{"formula": "Ga3InP3Sb", "sg": "P1", "xc": "DFT-PBEsol", "unit cell volume [Å³]": 186.4, "number of formula units Z": 1}
{"formula": "Co2NbB", "sg": "P21/c", "xc": "DFT-r2SCAN", "unit cell volume [Å³]": 172.3, "number of formula units Z": 4}
{"formula": "Na2LiInP2", "sg": "P-4m2", "xc": "DFT-PBE", "unit cell volume (Z = 1) [Å³]": 125.8}
{"formula": "C18H4Cl4P4S4", "sg": "P-1", "xc": "HSE06+D3", "unit cell volume (Z = 1) [Å³]": 544.3}
{"formula": "TaZrHfSe6", "sg": "R3", "xc": "optB88-vdW", "unit cell volume (hexagonal axes) [Å³]": 673.2, "number of formula units Z": 3, "volume per atom [Å³]": 24.93}
{"formula": "Y2CaK2S5", "sg": "R3m", "xc": "r2SCAN+rVV10", "unit cell volume (hexagonal axes, 30 atoms) [Å³]": 756.6, "volume per atom [Å³]": 25.22}
{"formula": "SrLiP", "sg": "Pnma", "xc": "DFT-r2SCAN", "unit cell volume [Å³]": 260.3, "number of atoms in the cell": 12}
{"formula": "Sn5SiC6", "sg": "P31m", "xc": "DFT-r2SCAN", "unit cell volume (12 atoms) [Å³]": 179.2, "volume per atom [Å³]": 14.94}
{"formula": "GaCu3F8", "sg": "P21", "xc": "r2SCAN+U", "unit cell volume (24 atoms) [Å³]": 287.3}
{"formula": "SnCuNi2", "sg": "Ama2", "xc": "PET-OMat-S (machine-learned potential)", "unit cell volume (16 atoms) [Å³]": 213.2, "volume per atom [Å³]": 13.33}
{"formula": "SrMnO6S", "sg": "P21/c", "xc": "r2SCAN+U", "unit cell volume [Å³]": 915.8, "number of atoms in the cell": 72, "volume per atom [Å³]": 12.72}
{"formula": "HfNaCsF6", "sg": "R3", "xc": "DFT-HSE06", "unit cell volume (hexagonal axes, 27 atoms) [Å³]": 552.7}